Computed values

When trigonal NaNi2S2 (P-3m1, No. 164) is calculated with DFT-r2SCAN, the cell volume (5 atoms) is 79.65 Å³ and the volume per atom is 15.93 Å³.

We ran DFT-PBEsol on rock-salt NbC (Fm-3m) and found that its cell volume is 88.04 Å³ and its number of formula units Z is 4.

When tetragonal Zr7Ir3 (P4/mbm, No. 127) is calculated with DFT-r2SCAN, the cell volume (Z = 2) is 418.6 Å³.

When orthorhombic Ca2Mg2SiGe (Pmc21, No. 26) is calculated with DFT-PBEsol, the cell volume is 270.0 Å³, the number of atoms in the cell is 12 and the volume per atom is 22.50 Å³.